Calculations on orthorhombic NpSrTl2F8 (Pmmm) with r2SCAN+U yield a field gradient Vzz (Tl) of 9.34 ×10²¹ V/m², a field gradient's asymmetry (Tl) of 0.99, a field gradient Vzz (Sr) of -5.21 ×10²¹ V/m², a field gradient's asymmetry (Sr) of 0.65, a quadrupole coupling size (Sr) of 38.4 MHz and a highest NQR line (Sr) of 6.18 MHz. With r²SCAN, we obtain for Ba5MnN5 (C2/m) a field gradient Vzz (Mn) of 5.87 ×10²¹ V/m², a field gradient's asymmetry (Mn) of 0.42, a quadrupole coupling size (Mn) of 46.9 MHz and a highest NQR line (Mn) of 13.6 MHz. Calculations on scheelite hafnium germanate with r²SCAN yield a field gradient Vzz (Hf) of 2.93 ×10²¹ V/m², a field gradient's asymmetry (Hf) of 0.00, a quadrupole coupling size (Hf) of 239 MHz, a highest NQR line (Hf) of 51.2 MHz, a field gradient Vzz (Ge) of 8.31 ×10²¹ V/m² and a field gradient's asymmetry (Ge) of 0.00. Calculations on Rb3Ca2PbBr9 (P-3m1) with r2SCAN+rVV10 yield a field gradient Vzz (Ca) of 0.061 ×10²¹ V/m², a field gradient's asymmetry (Ca) of 0.00, a quadrupole coupling size (Ca) of 0.060 MHz, a highest NQR line (Ca) of 0.013 MHz, a field gradient Vzz (Pb) of -0.74 ×10²¹ V/m² and a field gradient's asymmetry (Pb) of 0.00. With r²SCAN, we obtain for Co3Ge (Cmcm) a field gradient Vzz (Ge) of 5.41 ×10²¹ V/m², a field gradient's asymmetry (Ge) of 0.50, a quadrupole coupling size (Ge) of 25.6 MHz and a highest NQR line (Ge) of 4.18 MHz. With r2SCAN+rVV10, we obtain for rhombohedral C30H41KO6Si (R3m) a field gradient Vzz (K) of 2.82 ×10²¹ V/m², a field gradient's asymmetry (K) of 0.00, a quadrupole coupling size (K) of 4.11 MHz, a highest NQR line (K) of 2.06 MHz, a field gradient Vzz (Si) of -2.00 ×10²¹ V/m² and a field gradient's asymmetry (Si) of 0.00. With r²SCAN, we obtain for tetragonal BeMgS2 (I-42d) a field gradient Vzz (Mg) of 0.91 ×10²¹ V/m², a field gradient's asymmetry (Mg) of 0.00, a quadrupole coupling size (Mg) of 4.36 MHz, a highest NQR line (Mg) of 1.31 MHz, a field gradient Vzz (Be) of -0.032 ×10²¹ V/m² and a field gradient's asymmetry (Be) of 0.00. Calculations on orthorhombic Al5PtRhLa (Imm2) with r²SCAN yield a field gradient Vzz (La) of 16.0 ×10²¹ V/m², a field gradient's asymmetry (La) of 0.19, a quadrupole coupling size (La) of 79.9 MHz, a highest NQR line (La) of 17.1 MHz and a field gradient Vzz (Rh) of 0.60 ×10²¹ V/m². Calculations on triclinic C8H8N4S (P-1) with r2SCAN+rVV10 yield a field gradient Vzz (S) of 21.7 ×10²¹ V/m², a field gradient's asymmetry (S) of 0.43, a quadrupole coupling size (S) of 36.4 MHz and a highest NQR line (S) of 18.7 MHz. Calculations on MgPd6Te2 (P-62m) with r²SCAN yield a field gradient Vzz (Mg) of -0.27 ×10²¹ V/m², a field gradient's asymmetry (Mg) of 0.00, a quadrupole coupling size (Mg) of 1.30 MHz, a highest NQR line (Mg) of 0.391 MHz, a field gradient Vzz (Te) of 2.84 ×10²¹ V/m² and a field gradient's asymmetry (Te) of 0.00. With r2SCAN+rVV10, we obtain for hexagonal Mo3TlSe3 (P6_3/m) a field gradient Vzz (Se) of -7.54 ×10²¹ V/m² and a field gradient's asymmetry (Se) of 0.70. With r2SCAN+U, we obtain for atacamite (copper oxychloride) a field gradient Vzz (Cl) of 2.46 ×10²¹ V/m², a field gradient's asymmetry (Cl) of 0.62, a quadrupole coupling size (Cl) of 4.87 MHz and a highest NQR line (Cl) of 2.58 MHz. Calculations on tetragonal CuRhBaSb2 (P4/nmm) with r²SCAN yield a field gradient Vzz (Cu) of 0.19 ×10²¹ V/m², a field gradient's asymmetry (Cu) of 0.00, a quadrupole coupling size (Cu) of 1.01 MHz and a highest NQR line (Cu) of 0.506 MHz. With r²SCAN, we obtain for TaNb6Pt (Amm2) a field gradient Vzz (Ta) of 2.66 ×10²¹ V/m², a quadrupole coupling size (Ta) of 204 MHz and a highest NQR line (Ta) of 43.6 MHz. Calculations on NaCdInBr4 (P21/m) with r2SCAN+rVV10 yield a field gradient Vzz (In) of -3.11 ×10²¹ V/m², a field gradient's asymmetry (In) of 0.85, a quadrupole coupling size (In) of 58.1 MHz and a highest NQR line (In) of 9.10 MHz. Calculations on tetragonal RuCu2YCeSr2O10 (I4mm) with r2SCAN+U yield a field gradient Vzz (Y) of -0.58 ×10²¹ V/m², a field gradient's asymmetry (Y) of 0.00, a field gradient Vzz (Ru) of -12.1 ×10²¹ V/m², a field gradient's asymmetry (Ru) of 0.00, a quadrupole coupling size (Ru) of 134 MHz and a highest NQR line (Ru) of 40.3 MHz. Calculations on monoclinic TiAg2Te3 (P2_1/m) with r2SCAN+rVV10 yield a field gradient Vzz (Ti) of 2.34 ×10²¹ V/m², a field gradient's asymmetry (Ti) of 0.94, a quadrupole coupling size (Ti) of 14.0 MHz and a highest NQR line (Ti) of 2.72 MHz. With r2SCAN+U+rVV10, we obtain for trigonal VMgCs2Cl6 (P-3m1) a field gradient Vzz (Cs) of 3.56 ×10²¹ V/m², a field gradient's asymmetry (Cs) of 0.00, a quadrupole coupling size (Cs) of 0.296 MHz, a highest NQR line (Cs) of 0.063 MHz, a field gradient Vzz (Mg) of -0.27 ×10²¹ V/m² and a field gradient's asymmetry (Mg) of 0.00. Calculations on orthorhombic AlPt2Ba (Pmmn) with r²SCAN yield a field gradient Vzz (Ba) of -13.9 ×10²¹ V/m², a field gradient's asymmetry (Ba) of 0.48, a quadrupole coupling size (Ba) of 79.4 MHz, a highest NQR line (Ba) of 41.2 MHz, a field gradient Vzz (Al) of 2.78 ×10²¹ V/m² and a field gradient's asymmetry (Al) of 0.08. With r²SCAN, we obtain for CoPt4Cu2 (Cmmm) a field gradient Vzz (Co) of -5.46 ×10²¹ V/m², a quadrupole coupling size (Co) of 55.5 MHz, a highest NQR line (Co) of 11.6 MHz, a field gradient Vzz (Cu) of 1.86 ×10²¹ V/m² and a field gradient's asymmetry (Cu) of 0.28. Calculations on orthorhombic Sn2La5Si (Pbam) with r²SCAN yield a field gradient Vzz (Sn) of 4.45 ×10²¹ V/m², a field gradient's asymmetry (Sn) of 0.64, a field gradient Vzz (Si) of 2.90 ×10²¹ V/m² and a field gradient's asymmetry (Si) of 0.24. With r²SCAN, we obtain for tetragonal Co2Y5Ge (I4/mcm) a field gradient Vzz (Co) of 1.40 ×10²¹ V/m², a field gradient's asymmetry (Co) of 0.55, a quadrupole coupling size (Co) of 14.2 MHz, a highest NQR line (Co) of 2.94 MHz, a field gradient Vzz (Ge) of 2.25 ×10²¹ V/m² and a field gradient's asymmetry (Ge) of 0.04. Calculations on RbNaYF5 (C2/c) with r²SCAN yield a field gradient Vzz (Rb) of 5.79 ×10²¹ V/m², a field gradient's asymmetry (Rb) of 0.28, a quadrupole coupling size (Rb) of 18.7 MHz, a highest NQR line (Rb) of 9.46 MHz, a field gradient Vzz (Na) of 0.74 ×10²¹ V/m² and a field gradient's asymmetry (Na) of 0.57. Calculations on KMoO2(PO4) (Fddd) with r²SCAN yield a field gradient Vzz (K) of -1.87 ×10²¹ V/m², a field gradient's asymmetry (K) of 0.01, a quadrupole coupling size (K) of 2.73 MHz, a highest NQR line (K) of 1.37 MHz, a field gradient Vzz (Mo) of -6.93 ×10²¹ V/m² and a field gradient's asymmetry (Mo) of 0.94. With r²SCAN, we obtain for double perovskite neodymium magnesium titanate a field gradient Vzz (Mg) of 0.22 ×10²¹ V/m², a field gradient's asymmetry (Mg) of 0.59, a quadrupole coupling size (Mg) of 1.06 MHz, a highest NQR line (Mg) of 0.300 MHz, a field gradient Vzz (Ti) of 0.93 ×10²¹ V/m² and a field gradient's asymmetry (Ti) of 0.81. Calculations on orthorhombic ZnPt5Ni2 (Pbam) with r²SCAN yield a field gradient Vzz (Ni) of 3.88 ×10²¹ V/m², a quadrupole coupling size (Ni) of 15.2 MHz, a highest NQR line (Ni) of 7.99 MHz, a field gradient Vzz (Zn) of -2.79 ×10²¹ V/m² and a field gradient's asymmetry (Zn) of 0.35. With r2SCAN+rVV10, we obtain for monoclinic Bi2Y4AsSe (P2/m) a field gradient Vzz (As) of -1.94 ×10²¹ V/m², a field gradient's asymmetry (As) of 0.61, a quadrupole coupling size (As) of 14.6 MHz, a highest NQR line (As) of 7.74 MHz, a field gradient Vzz (Se) of -2.92 ×10²¹ V/m² and a field gradient's asymmetry (Se) of 0.49. With r²SCAN, we obtain for monoclinic Pd2Hf3Si4 (C2/m) a field gradient Vzz (Pd) of -4.09 ×10²¹ V/m², a field gradient's asymmetry (Pd) of 0.97, a quadrupole coupling size (Pd) of 65.3 MHz and a highest NQR line (Pd) of 17.4 MHz. With r²SCAN, we obtain for orthorhombic VPaAgS4 (Imma) a field gradient Vzz (Ag) of -8.52 ×10²¹ V/m², a field gradient's asymmetry (Ag) of 0.02, a field gradient Vzz (V) of -1.47 ×10²¹ V/m², a field gradient's asymmetry (V) of 0.98, a quadrupole coupling size (V) of 1.85 MHz and a highest NQR line (V) of 0.356 MHz. Calculations on HfPdSb (Pnma) with r²SCAN yield a field gradient Vzz (Hf) of -14.5 ×10²¹ V/m², a field gradient's asymmetry (Hf) of 0.39, a quadrupole coupling size (Hf) of 1180 MHz, a highest NQR line (Hf) of 249 MHz, a field gradient Vzz (Pd) of -2.43 ×10²¹ V/m² and a field gradient's asymmetry (Pd) of 0.20. With r2SCAN+rVV10, we obtain for orthorhombic InCdRb2Br5 (Cmc2_1) a field gradient Vzz (Cd) of -8.35 ×10²¹ V/m², a field gradient's asymmetry (Cd) of 0.30, a field gradient Vzz (In) of -5.99 ×10²¹ V/m², a field gradient's asymmetry (In) of 0.90, a quadrupole coupling size (In) of 112 MHz and a highest NQR line (In) of 17.4 MHz. Calculations on monoclinic W2La2C3 (C2/m) with r²SCAN yield a field gradient Vzz (La) of -17.0 ×10²¹ V/m², a field gradient's asymmetry (La) of 0.36, a quadrupole coupling size (La) of 84.8 MHz, a highest NQR line (La) of 17.9 MHz, a field gradient Vzz (W) of -47.4 ×10²¹ V/m² and a field gradient's asymmetry (W) of 0.31.